DFT results

Task: estimate the r2SCAN meta-GGA result for ZrAl2 (P63/mmc).
Answer: energy above hull (E$_{hull}$) 0.0 meV per atom, cohesive energy E$_{c}$ 4.89 eV per atom, D(E$_{F}$) 0.24 per eV per atom, unenhanced Sommerfeld coefficient γ 1.71 mJ/(mol K²) and crystal density 4.57 g/cm3
When ZrAl2 (C14, MgZn2 type Laves phase, P63/mmc) is measured, the density is 4.56 g/cm³ (calculated from X-ray cell).

Task: estimate the r2SCAN meta-GGA result for hexagonal TiTa$_{2}$B$_{6}$ (No. 191).
Answer: energy above hull (E$_{hull}$) 19 meV per atom, cohesive energy E$_{c}$ 7.27 eV per atom, D(E$_{F}$) 0.23 per eV per atom, unenhanced Sommerfeld coefficient γ 4.95 mJ/(mol K²), crystal density 9.83 g/cm3 and formation enthalpy with spin-orbit coupling -0.853 eV per atom

Q: What does r2SCAN meta-GGA give for orthorhombic Cs$_{2}$Ni$_{3}$S$_{4}$ (No. 69)?
A: The Cv (T = 50 K) is 67.5 J/(mol K), the Cv (T = 100 K) is 124.2 J/(mol K), the Cv (T = 200 K) is 183.6 J/(mol K), the Cv (T = 298 K) is 203.4 J/(mol K), the Cv (T = 600 K) is 218.7 J/(mol K) and the Cv (T = 1000 K) is 222.3 J/(mol K).

Q: What does r2SCAN meta-GGA give for hexagonal MnFeSi (No. 189)?
A: The Cv (T = 50 K) is 9.3 J/(mol K), the Cv (T = 100 K) is 31.8 J/(mol K), the Cv (T = 200 K) is 56.7 J/(mol K), the Cv (T = 298 K) is 65.4 J/(mol K), the Cv (T = 600 K) is 72.3 J/(mol K) and the Cv (T = 1000 K) is 73.8 J/(mol K).

Task: estimate the r2SCAN meta-GGA result for double perovskite Ca$_{2}$LuNbO$_{6}$.
Answer: Cv (T = 50 K) 31 J/(mol K), Cv (T = 100 K) 87 J/(mol K), Cv (T = 200 K) 163 J/(mol K), Cv (T = 298 K) 200 J/(mol K), Cv (T = 600 K) 234 J/(mol K) and Cv (T = 1000 K) 244 J/(mol K)

Q: What does r2SCAN meta-GGA give for rhombohedral Co$_{3}$S$_{8}$ (No. 148)?
A: The energy above hull (E$_{hull}$) is 14 meV per atom, the cohesive energy E$_{c}$ is 3.80 eV per atom, the D(E$_{F}$) is 0.18 per eV per atom, the unenhanced Sommerfeld coefficient γ is 4.7 mJ/(mol K²) and the crystal density is 4.36 g/cm3.

Q: What does PBEsol+DMFT give for tetragonal NiAu$_{2}$In (No. 123) (on the lattice of PdAu2In)?
A: The electronic specific heat coefficient is 9.832 mJ/(mol K²).

Q: What does PBEsol+DMFT give for orthorhombic Co$_{4}$PtNi (No. 25)?
A: The electronic specific heat coefficient is 91.68 mJ/(mol K²).